Calculations on monoclinic Sr₂Cu(PO₄)₂ in No. 12 (calculated at 600 K) with DFT-r2SCAN yield a median free path (heat carriers) of 6.6 nm, a median speed (heat carriers) of 2.7 km/s and a median lifetime (heat carriers) of 2.0 ps.

With DFT-r2SCAN, we obtain for Sc2Cr4Ga3C3 in C2/c a plasma frequency of 1.58 eV, a rms Fermi velocity of 1.88 ×10⁵ m/s, a resistivity times mean free path of 42.2 ×10⁻¹⁶ Ω m², a lowest plasma frequency of 1.22 eV, a highest plasma frequency of 1.73 eV and a resistivity times mean free path along best axis of 37.3 ×10⁻¹⁶ Ω m².